Simulation summary

| Compound | Symmetry | Method | Result |
|---|---|---|---|
| monoclinic Ag2 Co1 Cu1 | C2/m, no. 12 | EAM (force field) | unit cell volume 116.8 Å³; number of atoms in the cell 8 |
| rhombohedral phosphorus | R-3m, no. 166 | PET-OMat-S+D3(BJ) (machine-learned potential) | unit cell volume (hexagonal axes, 24 atoms) 532.6 Å³; volume per atom 22.19 Å³ |